DFT results

We ran DFT-HSE06 on monoclinic VCoKCl₆ (C2) and found that its theoretical band gap is 2.95 eV.

We ran MACE-MPA-0 (machine-learned potential) on orthorhombic Ga₂In₂V (Fmmm) and found that its vt (polycrystal) is 2.417 km s⁻¹ and its Debye temperature from elastic constants is 285.4 K.

When TiSn3O8 (Immm) is calculated with DFT-r2SCAN, the bandgap pressure coefficient αP is 20.1 meV/GPa, the theoretical derivative of the band gap with respect to ln V is -4.22 eV and the modulus of hydrostatic compression is 210 GPa.

We ran DFT-r2SCAN on tetragonal ScY₁₄La (P4/mmm) and found that its intraband plasma frequency is 2.26 eV, its rms Fermi velocity ⟨v_F²⟩^(1/2) is 2.08 ×10⁵ m/s, its ρ0λ product is 21.7 ×10⁻¹⁶ Ω m², its smallest principal plasma frequency is 2.19 eV, its maximum plasma energy ħω_p is 2.30 eV and its resistivity scaling figure of merit ρλ for the best axis is 21.1 ×10⁻¹⁶ Ω m².